Calculated properties

r2SCAN predicts that Ca3BN3 (#123) has a cell volume (7 atoms) of 102.1 Å³ and a volume per atom of 14.58 Å³.
PBEsol gives K5H4F (Immm) a cell volume of 422.3 Å³, a number of formula units Z of 2 and a volume per atom of 21.12 Å³.
r²SCAN+rVV10 predicts that PtNb2 (#129) has a cell volume (Z = 2) of 102.4 Å³.
r²SCAN+rVV10 predicts that Fe2AcLaO6 (#148) has a cell volume (hexagonal axes) of 734.4 Å³ and a number of atoms in the cell of 60.